DFT results

Calculations on cubic Hf-Co-Ni-Ga compound HfCoNiGa [F-43m] with r2SCAN yield a 4s-projected electron count per Ga site in the occupied bands of 1.1, an occupied Ga 4s band centre relative to E_F of -7.72 eV, a 4p-projected electron count per Ga site in the occupied bands of 2.7 and an occupied Ga 4p band centre relative to E_F of -3.62 eV.
Calculations on KNi2In9 [P6/mmm] with r2SCAN yield a 5p-projected electron count per In site in the occupied bands of 2.0 and an occupied In 5p band centre relative to E_F of -3.57 eV.
With r2SCAN, we obtain for monoclinic ScTi2S4 (scandium titanium sulfide) [C2/m] a 3d-projected electron count per Sc site in the occupied bands of 1.7, a 3d-projected electron count per Ti site in the occupied bands of 2.8, an occupied Ti 3d band centre relative to E_F of -2.79 eV, a 3p-projected electron count per S site in the occupied bands of 4.7 and an occupied S 3p band centre relative to E_F of -4.33 eV.
Calculations on triclinic C9H12CuN2O7 [P-1] with r²SCAN+rVV10 yield a 2p-projected electron count per C site in the occupied bands of 2.4, an occupied C 2p band center relative to the valence band maximum of -5.57 eV, a 2p-projected electron count per O site in the occupied bands of 4.8 and an occupied O 2p band center relative to the valence band maximum of -3.84 eV.
Calculations on orthorhombic ordered Cs0.5K0.5EuI3 [Amm2] with r²SCAN+rVV10 yield a 5p-projected electron count per Cs site in the occupied bands of 6.0, an occupied Cs 5p band center relative to the valence band maximum of -9.96 eV, a 3p-projected electron count per K site in the occupied bands of 6.0, an occupied K 3p band center relative to the valence band maximum of -15.81 eV, a 5d-projected electron count per Eu site in the occupied bands of 1.3 and a 4f-projected electron count per Eu site in the occupied bands of 7.0.
With r²SCAN+U, we obtain for CuZnRuO4 [Imma] a 2p-projected electron count per O site in the occupied bands of 5.1 and an occupied O 2p band center relative to the valence band maximum of -4.71 eV.
Calculations on tetragonal Ca-Au-Ga compound Ca2Au5Ga2 [P4/mmm] with r2SCAN yield a 5d-projected electron count per Au site in the occupied bands of 9.7, an occupied Au 5d band centre relative to E_F of -4.85 eV, a 4s-projected electron count per Ga site in the occupied bands of 1.3, an occupied Ga 4s band centre relative to E_F of -7.24 eV, a 4p-projected electron count per Ga site in the occupied bands of 2.8 and an occupied Ga 4p band centre relative to E_F of -3.49 eV.
Calculations on Y2Pt3InSi4 [P-4m2] with r2SCAN yield a 4d-projected electron count per Y site in the occupied bands of 2.2, an occupied Y 4d band centre relative to E_F of -3.01 eV, a 5d-projected electron count per Pt site in the occupied bands of 8.9, an occupied Pt 5d band centre relative to E_F of -4.69 eV, a 5s-projected electron count per In site in the occupied bands of 0.9 and an occupied In 5s band centre relative to E_F of -7.81 eV.
With r²SCAN+rVV10, we obtain for La6Sn2SbSe3 [C2/m] a 5p-projected electron count per Sn site in the occupied bands of 3.0, an occupied Sn 5p band centre relative to E_F of -1.16 eV, a 5s-projected electron count per Sb site in the occupied bands of 1.5, an occupied Sb 5s band centre relative to E_F of -9.04 eV, a 5p-projected electron count per Sb site in the occupied bands of 3.7 and an occupied Sb 5p band centre relative to E_F of -2.20 eV.
Calculations on RbPa3S6 [P21/m] with r²SCAN+rVV10 yield a 4p-projected electron count per Rb site in the occupied bands of 6.0, an occupied Rb 4p band centre relative to E_F of -11.91 eV, a 6d-projected electron count per Pa site in the occupied bands of 2.4, a 5f-projected electron count per Pa site in the occupied bands of 1.8, an occupied Pa 5f band centre relative to E_F of -1.51 eV and a 3p-projected electron count per S site in the occupied bands of 4.5.
With r²SCAN+rVV10, we obtain for Mg3InTe4 [I-42m] a 5s-projected electron count per In site in the occupied bands of 1.5, an occupied In 5s band centre relative to E_F of -4.99 eV, a 5p-projected electron count per In site in the occupied bands of 1.5, a 5s-projected electron count per Te site in the occupied bands of 1.8, an occupied Te 5s band centre relative to E_F of -12.00 eV and a 5p-projected electron count per Te site in the occupied bands of 5.1.
Calculations on κ-Hf9W4Fe with r2SCAN yield a 5d-projected electron count per Hf site in the occupied bands of 3.0, an occupied Hf 5d band centre relative to E_F of -1.66 eV, a 5d-projected electron count per W site in the occupied bands of 5.0, an occupied W 5d band centre relative to E_F of -2.10 eV, a 3d-projected electron count per Fe site in the occupied bands of 6.9 and an occupied Fe 3d band centre relative to E_F of -1.86 eV.
Calculations on tetragonal LaScMgGe2 (lanthanum scandium magnesium germanide) [I-4m2] with r2SCAN yield a 4s-projected electron count per Ge site in the occupied bands of 1.5, an occupied Ge 4s band centre relative to E_F of -8.62 eV, a 4p-projected electron count per Ge site in the occupied bands of 3.4 and an occupied Ge 4p band centre relative to E_F of -2.44 eV.
Calculations on orthorhombic LiTlTeS3 [Cmcm] with r2SCAN yield a 6s-projected electron count per Tl site in the occupied bands of 1.9, an occupied Tl 6s band centre relative to E_F of -4.39 eV, a 6p-projected electron count per Tl site in the occupied bands of 0.9, a 5s-projected electron count per Te site in the occupied bands of 1.9, an occupied Te 5s band centre relative to E_F of -11.39 eV and a 5p-projected electron count per Te site in the occupied bands of 3.0.
Calculations on tetragonal Mo-Rh-Pt compound MoRh6Pt [P4/mmm] with r2SCAN yield a 4d-projected electron count per Mo site in the occupied bands of 5.0, an occupied Mo 4d band centre relative to E_F of -3.38 eV, a 4d-projected electron count per Rh site in the occupied bands of 8.1, an occupied Rh 4d band centre relative to E_F of -3.07 eV, a 5d-projected electron count per Pt site in the occupied bands of 8.9 and an occupied Pt 5d band centre relative to E_F of -3.55 eV.
With r2SCAN, we obtain for Y2Ti3Sn4 [Pnma] a 4d-projected electron count per Y site in the occupied bands of 2.2, an occupied Y 4d band centre relative to E_F of -2.16 eV, a 3d-projected electron count per Ti site in the occupied bands of 2.9, an occupied Ti 3d band centre relative to E_F of -1.35 eV, a 5s-projected electron count per Sn site in the occupied bands of 1.4 and an occupied Sn 5s band centre relative to E_F of -7.79 eV.
Calculations on trigonal ordered Rb0.5Na0.5CdSb [P-3m1] with r²SCAN+rVV10 yield a 5p-projected electron count per Sb site in the occupied bands of 4.6 and an occupied Sb 5p band center relative to the valence band maximum of -1.92 eV.
With r²SCAN+rVV10, we obtain for rhombohedral V2CTe2 [R-3m] a 5p-projected electron count per Te site in the occupied bands of 4.2 and an occupied Te 5p band centre relative to E_F of -3.54 eV.
Calculations on monoclinic Na3GeTe3 [P21/c] with r²SCAN+rVV10 yield a 4s-projected electron count per Ge site in the occupied bands of 1.4, an occupied Ge 4s band center relative to the valence band maximum of -8.82 eV, a 4p-projected electron count per Ge site in the occupied bands of 2.5, a 5s-projected electron count per Te site in the occupied bands of 1.8, an occupied Te 5s band center relative to the valence band maximum of -10.05 eV and a 5p-projected electron count per Te site in the occupied bands of 4.8.
With r2SCAN, we obtain for Sc5GaGe2 [I4/mcm] a 4s-projected electron count per Ge site in the occupied bands of 1.4, an occupied Ge 4s band centre relative to E_F of -8.84 eV, a 4p-projected electron count per Ge site in the occupied bands of 3.3 and an occupied Ge 4p band centre relative to E_F of -2.68 eV.
Calculations on monoclinic Gd(SH)2Cl [P21/m] with r²SCAN+rVV10 yield a 5d-projected electron count per Gd site in the occupied bands of 1.7, a 4f-projected electron count per Gd site in the occupied bands of 7.1, an occupied Gd 4f band center relative to the valence band maximum of -4.46 eV, a 1s-projected electron count per H site in the occupied bands of 0.5, an occupied H 1s band center relative to the valence band maximum of -4.90 eV and a 3p-projected electron count per S site in the occupied bands of 4.6.
With r2SCAN, we obtain for MgGa6 [P4/nbm] a 4s-projected electron count per Ga site in the occupied bands of 1.1, an occupied Ga 4s band centre relative to E_F of -6.16 eV, a 4p-projected electron count per Ga site in the occupied bands of 2.1 and an occupied Ga 4p band centre relative to E_F of -3.84 eV.
Calculations on tetragonal Ir-Pt compound Ir4Pt [I4/m] with r2SCAN yield a 5d-projected electron count per Ir site in the occupied bands of 7.8, an occupied Ir 5d band centre relative to E_F of -3.83 eV, a 5d-projected electron count per Pt site in the occupied bands of 8.8 and an occupied Pt 5d band centre relative to E_F of -4.43 eV.
With r2SCAN, we obtain for orthorhombic ScHf2Ni4Ge4 (scandium hafnium nickel germanide) [Immm] a 4s-projected electron count per Ge site in the occupied bands of 1.4, an occupied Ge 4s band centre relative to E_F of -9.56 eV, a 4p-projected electron count per Ge site in the occupied bands of 3.2 and an occupied Ge 4p band centre relative to E_F of -3.72 eV.